| formula | symmetry | theory | result |
|---|---|---|---|
| Zn3Ge2Te5 | P3m1 | r2SCAN+rVV10 | unit cell volume (10 atoms) 278.3 Å³; volume per atom 27.83 Å³ |
| Mn3BiSb2 | P63/mmc | DFT (r2SCAN) | unit cell volume 270.4 Å³; number of atoms in the cell 12 |
| TiV2Mo9 | Immm | DFT-PBEsol | unit cell volume 356.9 Å³; number of atoms in the cell 24 |
| ordered CaS0.5Se0.5 | P-6m2 | MACE-MPA-0 (machine-learned potential) | unit cell volume (4 atoms) 122.5 Å³; volume per atom 30.62 Å³ |